{"compound": "Ni9AlAs2", "space_group": "P4/mmm", "method": "DFT (r2SCAN)", "interband ε2 (3 eV)": 9.2, "interband ε2 (5 eV)": 9.6}